AcPdGe₂ (Immm, No. 71) by r²SCAN => conventional cell volume (Z = 8) 714.9 Å³
ZnInGaTe4 (I-4) by PET-OMAD-S (machine-learned potential) => conventional cell volume (14 atoms) 434.3 Å³
CdSiN₂ (I4̄2d, No. 122) by MS0 => conventional cell volume 189.1 Å³, number of formula units Z 4, volume per atom 11.82 Å³
BaGdZn2Ge2 (P63/mmc) by r²SCAN => conventional cell volume (12 atoms) 287.8 Å³
Ti₄Pd₃Pt (Pmmm, No. 47) by r²SCAN => conventional cell volume (Z = 1) 125.6 Å³
Pd₂Si (P6₃/mmc, No. 194) by PET-OMAD-S (machine-learned potential) => conventional cell volume (6 atoms) 83.21 Å³, volume per atom 13.87 Å³
CdZnSSe (Pmm2) by CHGNet 0.3.0 (machine-learned potential) => conventional cell volume 98.92 Å³, number of atoms in the cell 4
MnCd₂In₄Sn₂ (C2/m, No. 12) by r²SCAN => conventional cell volume 458.8 Å³, number of atoms in the cell 18, volume per atom 25.49 Å³